First-principles data

Heusler FeCo₂Si, Nb_{Fe} defect, 1 in 8 by LDA (remark: doubtful) => spin polarization near the Fermi level -57.30 %
Al₅Cu₄Mn (P4/mmm, no. 123), on the lattice of MnCu4Zn5 by LDA (remark: doubtful) => spin polarization near the Fermi level -21.23 %
TiPd2Zn3 (P4mm), (110) surface, 9.0 Å film by HSE06 => spin polarization near the Fermi level 3.43 %, maximum local spin moment 1.234 Bohr magnetons
RhNaF₆ (Fm3̄m, no. 225) by LDA => spin polarization near the Fermi level -84.79 %, maximum local spin moment 1.181 Bohr magnetons